Cs₂SiCl₅F (I4mm) / r2SCAN+rVV10 / electron DOS effective mass: 0.65 mₑ / conduction band effective density of states N_c at 300 K: 1.3e+19 per cm³ / energy offset of the second conduction band from the first: 2.06 eV / effective mass of a hole (m*_h): 2.3 mₑ / density-of-states mass m_d* for holes: 4.2 mₑ / hole effective density of states (Nv) at 300 K: 2.1e+20 per cm³
CsI (Fm-3m) / r2SCAN+rVV10 / electron DOS effective mass: 0.35 mₑ / conduction band effective density of states N_c at 300 K: 5.2e+18 per cm³ / energy offset of the second conduction band from the first: 1.47 eV / effective mass of a hole (m*_h): 2.3 mₑ / density-of-states mass m_d* for holes: 7.0 mₑ / hole effective density of states (Nv) at 300 K: 4.6e+20 per cm³
K4BaGe3O9 (C2) / r2SCAN / electron DOS effective mass: 0.46 mₑ / conduction band effective density of states N_c at 300 K: 7.9e+18 per cm³ / energy offset of the second conduction band from the first: 1.13 eV / effective mass of a hole (m*_h): 30 mₑ / density-of-states mass m_d* for holes: 19 mₑ / hole effective density of states (Nv) at 300 K: 2.1e+21 per cm³
Sr₃MgGe₂ (strontium magnesium germanide) (Ibam) / r2SCAN / electron DOS effective mass: 0.62 mₑ / conduction band effective density of states N_c at 300 K: 1.2e+19 per cm³ / energy offset of the second conduction band from the first: 0.12 eV / effective mass of a hole (m*_h): 0.78 mₑ / density-of-states mass m_d* for holes: 0.84 mₑ / hole effective density of states (Nv) at 300 K: 1.9e+19 per cm³
Rb4HCl2F (P2/m) / r2SCAN+rVV10 / electron DOS effective mass: 1.6 mₑ / conduction band effective density of states N_c at 300 K: 5.2e+19 per cm³ / energy offset of the second conduction band from the first: 0.46 eV / effective mass of a hole (m*_h): 8.1 mₑ / density-of-states mass m_d* for holes: 7.3 mₑ / hole effective density of states (Nv) at 300 K: 4.9e+20 per cm³
La₂PrNdO₄Se₃ (Amm2) / r2SCAN / electron DOS effective mass: 0.88 mₑ / conduction band effective density of states N_c at 300 K: 2.1e+19 per cm³ / energy offset of the second conduction band from the first: 1.06 eV / effective mass of a hole (m*_h): 0.54 mₑ / density-of-states mass m_d* for holes: 3.0 mₑ / hole effective density of states (Nv) at 300 K: 1.3e+20 per cm³
C12H20N6O2 (P-1) / r2SCAN+rVV10 / electron DOS effective mass: 3.2 mₑ / conduction band effective density of states N_c at 300 K: 1.4e+20 per cm³ / energy offset of the second conduction band from the first: 0.46 eV / effective mass of a hole (m*_h): 12 mₑ / density-of-states mass m_d* for holes: 11 mₑ / hole effective density of states (Nv) at 300 K: 8.8e+20 per cm³
Na₃YPu₂Te₆ (sodium yttrium plutonium telluride) (C2/m) / r2SCAN+rVV10 / electron DOS effective mass: 12 mₑ / conduction band effective density of states N_c at 300 K: 1.1e+21 per cm³ / CB1–CB2 separation within the CBM spin channel: 0.00 eV / effective mass of a hole (m*_h): 0.70 mₑ / density-of-states mass m_d* for holes: 0.87 mₑ / hole effective density of states (Nv) at 300 K: 2e+19 per cm³